Computed values

1. YNiZn (space group No. 51): r2SCAN meta-GGA intraband plasma frequency 3.49 eV, Fermi-surface rms average of v_F 3.65 ×10⁵ m/s, electrical resistivity times electron MFP 15.9 ×10⁻¹⁶ Ω m², minimum plasma frequency 2.66 eV, ω_p,max 4.18 eV, product of resistivity and electron mean free path along the most favourable axis 10.8 ×10⁻¹⁶ Ω m²
2. Cu3Ag4 (space group No. 139): r2SCAN meta-GGA stiffness coefficient c11 157 GPa, stiffness coefficient c12 89.1 GPa, stiffness coefficient c13 114 GPa, stiffness coefficient c33 134 GPa, stiffness coefficient c44 56.8 GPa, stiffness coefficient c66 40.9 GPa